DFT results

Within r2SCAN, Li3RhF6 [R-3, rhombohedral] is found to have a mean Bader charge on lithium atoms of 0.92 e, a mean Bader charge on rhodium atoms of 1.65 e and a mean Bader charge on fluorine atoms of -0.74 e.

Ba2PtO4 [I41/acd, tetragonal] was studied in r2SCAN, where its mean Bader charge on barium atoms equals 1.55 e, its mean Bader charge on platinum atoms equals 1.53 e and its mean Bader charge on oxygen atoms equals -1.16 e.

Rb6GeBr8 [R-3, rhombohedral] was studied in r2SCAN+rVV10, where its mean Bader charge on rubidium atoms equals 0.84 e, its mean Bader charge on germanium atoms equals 1.01 e and its mean Bader charge on bromine atoms equals -0.76 e.

Th2Co2Au [Cmmm] was studied in r2SCAN, where its mean Bader charge on thorium atoms equals 1.43 e, its mean Bader charge on cobalt atoms equals -0.85 e and its mean Bader charge on gold atoms equals -1.17 e.